DFT results

Within PBEsol, Cu4 Li1 Rh1 (F$\bar{4}$3m, No. 216) is found to have a room-temperature resistivity of 17.8 μΩ-cm. La2 Te1 Tl1 (Cmcm, No. 63) was studied in HSE06, where its minimum optical phonon frequency ω$_{min}$ at the Γ point (imaginary modes negative) equals 34.39 cm^-1. Within r²SCAN+U, quadruple perovskite Fe4Cu3SmO12 is found to have an electron DOS effective mass of 28 m_0, an effective DOS N$_c$ (T = 300 K) of 3.6e+21 per cm³, a separation between the lowest conduction band and the next one of the same spin of 0.00 eV, an effective mass of holes of 2.3 m_0, a hole DOS effective mass of 5.5 m_0 and an effective density of states at the valence band edge at 300 K of 3.2e+20 per cm³. Within HSE06, interstitial H in HfS3 (Cmcm) is found to have a (1+/1-) transition level above the valence band of 1.04 eV and a (1+/1-) transition level below the conduction band of 0.75 eV. Within r²SCAN+rVV10 with HSE06 band edges, Dy substituting for Hg in Hg2 Te3 Zn1 (Cc, No. 9) (Wyckoff 4a (0, 0.08, 0), at the chemical potential limit that most favors the defect) is found to have a defect formation energy at mid-gap of 1.20 eV. B2 Be1 O4 (Cc, No. 9) was studied in HSE06, where its average volume per atom equals 7.1 Å^3/atom. Within r2SCAN, BaCu(PO4)Cl (P212121) is found to have a conduction-band effective mass of 18.00 m_0. Holes in SrSn2O3 (Pcca) was studied in HSE06 + spin-orbit coupling, where its maximum S²σ/τ at 300 K equals 5.2 ×10¹⁰ W/(m K² s), its maximum S²σ/τ at 600 K equals 12 ×10¹⁰ W/(m K² s) and its maximum S²σ/τ at 900 K equals 15 ×10¹⁰ W/(m K² s). Within r²SCAN and r²SCAN+rVV10, Ba2YAlS5 (Cmc21) (remark: signs depend on the cell's orientation) is found to have a linear EO (Pockels) coefficient r$_{23}$ of -1.66 pm/V, a linear EO (Pockels) coefficient r$_{42}$ of -1.17 pm/V, a linear EO (Pockels) coefficient r$_{33}$ of -0.83 pm/V, a linear EO (Pockels) coefficient r$_{13}$ of 0.48 pm/V and a linear EO (Pockels) coefficient r$_{51}$ of 0.37 pm/V. Li3LaBi2 (P-3m1) was studied in r2SCAN, where its energy above the convex hull equals 0.0 meV per atom, its cohesive energy (E$_{coh}$) equals 3.09 eV/atom, its theoretical density equals 6.50 g/cm³ and its energy of formation including the spin-orbit interaction equals -0.865 eV/atom. Within r2SCAN, Cu2HgO4 (I41/a) is found to have an electron DOS effective mass of 2.2 m_0, an effective DOS N$_c$ (T = 300 K) of 8e+19 per cm³, an energy separation between the two lowest conduction bands of 0.80 eV, an effective mass of holes of 3.9 m_0, a hole DOS effective mass of 3.7 m_0 and an effective density of states at the valence band edge at 300 K of 1.8e+20 per cm³. Within MACE-MPA-0 (machine-learned potential), C1 Ge8 Sn3 (P3m1, No. 156) is found to have a Voigt–Reuss–Hill shear modulus of 24.55 GPa, an E$_{VRH}$ of 64.34 GPa, an elastic stiffness c11 of 87.17 GPa, an elastic stiffness c12 of 39.17 GPa, an elastic stiffness c13 of 37.03 GPa and an elastic stiffness c33 of 111.1 GPa. amorphous Si$_{27.9}$Zr$_{4.1}$B$_{2.4}$O$_{61.7}$N$_{3.9}$ was studied in r²SCAN with HSE06's shift (remark: a learned potential made the glass), where its calculated Tauc gap equals 5.816 eV and its real part of the refractive index at 633 nm equals 1.558. Ba2 Ca1 Nb1 O6 (C2/m, No. 12) was studied in PET-MAD-S 1.6 (machine-learned potential), where its average volume per atom equals 15.4 Å^3/atom. Within r²SCAN+U, Ba1 O2 Pu1 (R$\bar{3}$m, No. 166) is found to have a ⟨V$_{Bader}$⟩(Ba) of 25.6 Å3, a ⟨V$_{Bader}$⟩(Pu) of 19.3 Å3 and a ⟨V$_{Bader}$⟩(O) of 13.6 Å3. Within r²SCAN+rVV10 shifted to the HSE06 gap, C15H18F2O4 (P21) is found to have a refractive index extrapolated to infinite wavelength of 1.63, an ε$_∞$ of 2.67, an index of refraction n for 589 nm light of 1.66, an optical anisotropy Δn in the long-wavelength limit of 0.100, a birefringence Δn at 589 nm of 0.114 and a ν$_d$ of 42. H1 P1 Se3 Tl1 (C2/m, No. 12) was studied in r²SCAN+rVV10 shifted to the HSE06 gap, where its calculated offset of the absorption onset above the band gap equals 0.52 eV, its optical absorption edge at 10 μm⁻¹ (direct transitions only) equals 2.98 eV, its direct contribution to the absorption coefficient at 589 nm equals 0.14 per μm and its ideal solar cell efficiency η (thickness L = 0.5 μm, direct absorption) equals 13.6 %. BaPt2S3 (P41212) was studied in r²SCAN + spin-orbit coupling (remark: The undoped crystal's own electrons and holes change the coefficient by 10 μV/K or more up to 10¹⁸ per cm³ at 900 K, and the second set's often at heavier doping and lower temperature too. Those values hang on the gap, and on giving electrons and holes the same relaxation time. r2SCAN usually makes a gap too narrow), where its thermoelectric power of the undoped crystal at 600 K with density-of-states scattering equals 406 μV K⁻¹ and its thermoelectric power of the undoped crystal at 900 K with density-of-states scattering equals 61 μV K⁻¹. Within HSE06, Se (selenium) (Cc, No. 9) is found to have a calculated energy band gap of 1.35 eV. Experimentally, Se (P3121) has a band gap of 1.74 eV. La2 O9 Ti3 (P$\bar{1}$, No. 2) was studied in r2SCAN, where its static dielectric constant ε$_0$ equals 27.3. When La0.6667TiO3 (alloy, perovskite) is measured, the static permittivity is 130 (ceramic, at 1 MHz, approximate value). C$_{22}$H$_{22}$CuN$_8$O$_4$ (P$\bar{1}$, No. 2) was studied in r²SCAN+rVV10, where its energy above the convex hull equals 243 meV per atom, its cohesive energy (E$_{coh}$) equals 4.95 eV/atom and its theoretical density equals 1.60 g/cm³. Ce1 H7 Mg2 (P4$_1$2$_1$2, No. 92) was studied in r2SCAN, where its magnetization equals 0.13 T. Within r²SCAN+rVV10, C$_{18}$H$_{30}$Br$_2$N$_6$O$_8$ (P$\bar{1}$, No. 2) is found to have a first-neighbor distance r(H–Br) of 2.31 Å. Within r²SCAN + spin-orbit coupling, electron carriers in F1 La3 N4 Si1 (Pnma, No. 62) is found to have a thermoelectric power at 900 K and a carrier density of 1e+18 cm⁻³ of -704 μV K⁻¹, a thermoelectric power at 900 K and a carrier density of 1e+19 cm⁻³ of -506 μV K⁻¹, a thermoelectric power at 900 K and a carrier density of 1e+20 cm⁻³ of -310 μV K⁻¹ and a thermoelectric power at 900 K and a carrier density of 1e+21 cm⁻³ of -134 μV K⁻¹. Cl7 Na3 Pa1 (Cm, No. 8) was studied in r²SCAN+rVV10, where its Pa 6d PDOS per atom integrated over occupied states equals 2.1, its Pa 5f PDOS per atom integrated over occupied states equals 1.8, its barycentre of the filled part of the Pa 5f band referenced to the valence band edge E$_v$ equals -1.55 eV, its Cl 3p PDOS per atom integrated over occupied states equals 5.5 and its barycentre of the filled part of the Cl 3p band referenced to the valence band edge E$_v$ equals -3.86 eV. Sc6 Si1 Zn5 (Cmmm, No. 65) was studied in r2SCAN, where its first-neighbor distance r(Sc–Zn) equals 2.79 Å and its first-neighbor distance r(Sc–Si) equals 2.85 Å. Ba2 Bi1 Fe1 O6 (Fm$\bar{3}$m, No. 225) was studied in r²SCAN+U, where its magnetization M equals 0.00 μ_B/atom. Within r2SCAN, Cu2 F6 Rh1 (Pnnm, No. 58) is found to have a vibrational contribution to the free energy at 50 K of 47 meV per atom, a vibrational contribution to the free energy at 100 K of 45 meV per atom, a vibrational contribution to the free energy at 200 K of 31 meV per atom, a vibrational contribution to the free energy at 298 K of 9 meV per atom, a vibrational contribution to the free energy at 600 K of -100 meV per atom and a vibrational contribution to the free energy at 1000 K of -303 meV per atom. Within r2SCAN, the (010) face of Bi1 Tl1 (P2$_1$/m, No. 11) is found to have a work function Φ of 3.75 eV. Within r²SCAN+rVV10 with HSE06 band edges, P63/mmc MoS2(0001) on I4/mmm Ba2ZrS4(110) is found to have an E$_v$(MoS$_2$) - E$_v$(Ba$_2$ZrS$_4$) of 0.49 eV and an E$_c$(MoS$_2$) - E$_c$(Ba$_2$ZrS$_4$) of 0.57 eV. Electrons in Tl3AsO4 (P63) was studied in r²SCAN + spin-orbit coupling, where its thermoelectric power at 900 K and a carrier density of 1e+18 cm⁻³ equals -712 μV K⁻¹, its thermoelectric power at 900 K and a carrier density of 1e+19 cm⁻³ equals -514 μV K⁻¹, its thermoelectric power at 900 K and a carrier density of 1e+20 cm⁻³ equals -321 μV K⁻¹ and its thermoelectric power at 900 K and a carrier density of 1e+21 cm⁻³ equals -142 μV K⁻¹. Within PBEsol, Ca3Sn2GeF18 (R32) (on the lattice of Sr3Sn2GeF18) is found to have a strong-absorption onset (α = 10 μm⁻¹) of 6.231 eV, a reflectance R at λ = 589 nm of 3.388 %, an index of refraction n for 589 nm light of 1.451, an extinction coefficient at 589 nm of 0.000, an index of refraction n for 193 nm light of 1.698 and an extinction coefficient at 193 nm of 0.241.